Calculated properties

Ba2PdBi5 in I4mm was studied in r²SCAN+rVV10, where its nearest neighbours (Pd–Bi) equals 2.76 Å and its nearest neighbours (Ba–Bi) equals 3.60 Å.
Within DFT (r2SCAN), the (101) surface of γ-ZrH in P42/mmc (8.1 Å film) is found to have a work function of 3.93 eV.
Pd7Cu4Au in P-3m1 was studied in DFT (r2SCAN), where its states at the Fermi level equals 0.69 per eV per atom.
InAl7N8 in Cm was studied in DFT (r2SCAN), where its thermal expansion at 300 K (a) equals 2.6 ppm/K, its thermal expansion at 300 K (b) equals 3.4 ppm/K and its thermal expansion at 300 K (c) equals 3.2 ppm/K.
GeAs2O7 in P-1 was studied in DFT (r2SCAN), where its elastic constant (C24) equals 0.6 GPa, its elastic constant (C25) equals 13.9 GPa, its elastic constant (C26) equals -10.7 GPa, its elastic constant (C34) equals 13.2 GPa, its elastic constant (C35) equals -10.4 GPa and its elastic constant (C36) equals -13.9 GPa.
KAu4Sn6 in Fddd was studied in DFT (r2SCAN), where its reflectance (450 nm) equals 61 %, its reflectance (550 nm) equals 65 %, its reflectance (633 nm) equals 67 % and its reflectance (650 nm) equals 67 %.
Zr2CoRhAs2 in Pm was studied in DFT (r2SCAN), where its energy above hull equals 20 meV/atom, its cohesive energy equals 5.56 eV/atom and its density equals 7.81 g/cm³.
N-type conduction in CuHg2GaS4 in I-4 was studied in r²SCAN + SOC (remark: The undoped crystal's own electrons and holes change the coefficient by 10 μV/K or more up to 10¹⁸ per cm³ at 600 K and up to 10¹⁹ at 900 K, and the second set's often at heavier doping and lower temperature too. Those values hang on the gap, and on giving electrons and holes the same relaxation time. r2SCAN usually makes a gap too narrow. HSE06 gives these bands a gap of 0.97 eV), where its highest power factor over relaxation time (with a coefficient of at least 100 microvolt per K, 600 K) equals 2.4 ×10¹⁰ W/(m K² s) and its highest power factor over relaxation time (with a coefficient of at least 100 microvolt per K, 900 K) equals 4.6 ×10¹⁰ W/(m K² s).
Mo2Sb3 in C2/m was studied in DFT (r2SCAN), where its elastic constant (C44) equals 66.2 GPa, its elastic constant (C55) equals 73.9 GPa, its elastic constant (C66) equals 90.3 GPa, its elastic constant (C15) equals 33.2 GPa, its elastic constant (C25) equals -16.3 GPa and its elastic constant (C35) equals 0.6 GPa.
Within DFT (r2SCAN), the (100) CaNb2O3(PO4)2 surface in C2/c (terminated by a half layer of CaO, with O beneath, from the bulk band edges) is found to have a surface electron affinity of 3.41 eV.
Within DD-RSH-CAM with spin-orbit coupling, SrGa2S4 in Cccm is found to have a calculated excess of the least direct gap over the band gap by DD-RSH-CAM of 0.10 eV.
Within DFT (r2SCAN), ZrCuGe in Pnma is found to have a highest phonon energy of 33 meV.